Simulation summary

Calculations on RbAlS2 in Immm with PBEsol yield a unit cell volume (Z = 4) of 450.3 Å³ and a volume per atom of 28.15 Å³.

With r2SCAN, we obtain for BaGeF6 (barium fluorogermanate) in R-3m a unit cell volume (hexagonal axes) of 333.1 Å³ and a number of formula units Z of 3.

Calculations on CuBaSe2 in P4/nmm with MACE-MPA-0 (machine-learned potential) yield a unit cell volume (Z = 2) of 210.3 Å³ and a volume per atom of 26.29 Å³.

With rev-vdW-DF2, we obtain for 2H-molybdenum(IV) telluride in P6_3/mmc a unit cell volume (Z = 2) of 152.1 Å³ and a volume per atom of 25.35 Å³.